When monoclinic MgCd2Te3 (#9) (bands: r2scan, direction: fastest, kelvin: 300, field: 100, length: 50) is calculated with Monte Carlo on r2SCAN's valleys, the maximum drift velocity of electrons is 1.38 10⁷ cm/s, the field at which electrons reach 90% of their maximum velocity is 19 kV/cm, the field at the electrons' peak velocity is 24 kV/cm, the fall of the electrons' velocity between the field of its maximum and twice that field is 33 %, the drift velocity of electrons at 100 kV/cm is 0.63 10⁷ cm/s and the mean energy of electrons at 100 kV/cm is 0.855 eV.
When monoclinic AuGeAs (#5) is calculated with r2SCAN, the bulk modulus is 76 GPa.
We ran r2SCAN+D3(BJ) on monoclinic Mg4AsPN6 (#8) and found that its hole mass (harmonic mean over directions) is 1.318 m_e and its highest zone-centre vibration of the computed cell is 981.7 cm⁻¹.
When HfSnPtS6 (P312) is calculated with BEEF-vdW, the mean electron effective mass is 1.27 m_e.
We ran r2SCAN+U on SrLaMnFeO6 (Cm) and found that its electrons per atom (filled shells, La 5d) is 1.1, its band centre from the valence band top (filled shells, La 5d) is -3.04 eV, its electrons per atom (filled shells, La 4f) is 0.2, its band centre from the valence band top (filled shells, La 4f) is -2.14 eV, its electrons per atom (filled shells, Mn 3d) is 4.8 and its band centre from the valence band top (filled shells, Mn 3d) is -4.09 eV.
We ran LDA on tetragonal CrGeO4 (#109) and found that its net magnetic moment is 0.33 μB/atom.
When monoclinic Ca4Rh8P7 (#11) is calculated with r2SCAN, the mean Bader charge (Ca) is 1.42 e, the mean Bader charge (Rh) is -0.36 e and the mean Bader charge (P) is -0.40 e.
When tetragonal Ag2Au9Zn (#123) is calculated with r2SCAN, the states at the Fermi level is 0.29 per eV per atom.
When orthorhombic Rb2TaF4 (#69) is calculated with r2SCAN, the volume is 18.7 Å³/atom.
We ran r2SCAN on monoclinic KIn2GaI4 (#10) and found that its shear modulus (Hill average) is 6.34 GPa, its Young's modulus (Hill average) is 16.72 GPa, its Poisson's ratio (Hill average) is 0.318, its longitudinal speed of sound in a polycrystal is 2.370 km/s and its transverse speed of sound in a polycrystal is 1.224 km/s.
We ran r2SCAN+rVV10 on C2H3N3O4SZn (P-1) and found that its elastic constant (C24) is 6.9 GPa, its elastic constant (C25) is -1.0 GPa, its elastic constant (C26) is 17.6 GPa, its elastic constant (C34) is 11.0 GPa, its elastic constant (C35) is -2.7 GPa and its elastic constant (C36) is -4.0 GPa.
We ran HSE06 + spin-orbit coupling on holes in CdAlAsSe (R3m) and found that its Seebeck coefficient at 900 K (doping 1e+18 per cm³) is 646 μV/K, its Seebeck coefficient at 900 K (doping 1e+19 per cm³) is 450 μV/K, its Seebeck coefficient at 900 K (doping 1e+20 per cm³) is 266 μV/K and its Seebeck coefficient at 900 K (doping 1e+21 per cm³) is 122 μV/K.
We ran PET-OMAD-S (machine-learned potential) on orthorhombic zirconium monogermanide (#63) and found that its volume is 18.3 Å³/atom.
We ran r2SCAN on the (001) surface of Mg2Ni7 (C2/m) and found that its work function is 4.55 eV.
We ran r2SCAN on La2ZnPdO6 (P21/c) and found that its highest phonon frequency is 646 cm-1, its highest longitudinal phonon frequency at gamma is 630 cm-1, its mean phonon frequency is 303 cm-1, its Debye temperature of the mean phonon frequency is 581 K, its widest phonon gap is 24 cm-1 and its zero point energy is 56.3 meV/atom.
When CsNaHg2Br6 (R-3) is calculated with r2SCAN+rVV10, the electrons per atom (filled shells, Cs 5p) is 6.0, the band centre from the valence band top (filled shells, Cs 5p) is -6.91 eV, the electrons per atom (filled shells, Hg 5d) is 10, the band centre from the valence band top (filled shells, Hg 5d) is -5.36 eV, the electrons per atom (filled shells, Br 4p) is 5.6 and the band centre from the valence band top (filled shells, Br 4p) is -1.29 eV.
We ran r2SCAN + spin-orbit coupling on rhombohedral Ca3GeN3 (#148) (remark: The undoped crystal's own electrons and holes change the coefficient by 10 μV/K or more up to 10¹⁸ per cm³ at 600 K and up to 10¹⁹ at 900 K, and the second set's often at heavier doping and lower temperature too. Those values, of which some even have their sign reversed, hang on the gap, and on giving electrons and holes the same relaxation time. r2SCAN usually makes a gap too narrow. HSE06 gives these bands a gap of 1.26 eV) and found that its undoped Seebeck coefficient (600 K) is -198 μV/K and its undoped Seebeck coefficient (900 K) is -164 μV/K.
We ran r2SCAN+rVV10 and r2SCAN on tetragonal lutetium oxyiodide (#129) and found that its electron Frohlich coupling is 5.69, its hole Frohlich coupling is 3.25, its hole polaron binding is 90 meV and its mean longitudinal polar phonon is 26 meV.
We ran r2SCAN on Cr on Si's site in amorphous Si3N4 (mean over sites, Fermi level at the valence band's top, against bcc Cr and Si) (remark: the same calculation in HSE06 failed its lab check in oxides; a learned potential made the glass) and found that its formation energy (charge +1) is 2.11 eV, its formation energy (charge 0) is 2.22 eV, its formation energy (charge -1) is 3.69 eV and its formation energy (charge -2) is 6.42 eV.
We ran r2SCAN+rVV10 on monoclinic C13H18N2OS (#9) and found that its shear modulus is 5.1 GPa, its Young's modulus is 13.3 GPa, its Poisson ratio is 0.31, its density is 1.36 g/cm³, its hydrostatic bulk modulus is 11.6 GPa and its universal anisotropy index is 1.8.
When hexagonal ordered SnSe1.5Te0.5 (#187) is calculated with rVV10, the lowest optical phonon at the zone centre (negative if imaginary) is -61.36 cm⁻¹.
When interstitial Mo in Dy2O3 (Ia-3) is calculated with r2SCAN with HSE06 band edges (remark: further charges may be stable; 4f levels left out), the transition level above valence band (+3/+2) is 2.88 eV, the transition level below conduction band (+3/+2) is 2.60 eV, the transition level above valence band (+2/+1) is 3.12 eV, the transition level below conduction band (+2/+1) is 2.37 eV, the transition level above valence band (+1/0) is 4.15 eV and the transition level below conduction band (+1/0) is 1.33 eV.
We ran HSE06 on LiGdF4 (I41/a) and found that its formation energy is -3.88 eV/atom.
When rhombohedral Ca2CdTeO6 (#146) is calculated with PBEsol, the lowest optical phonon at the zone centre (negative if imaginary) is 120.6 cm⁻¹, the mean electronic relative permittivity is 4.231, the long-wavelength refractive index (mean over directions) is 2.057 and the birefringence (extraordinary less ordinary index) is -0.019.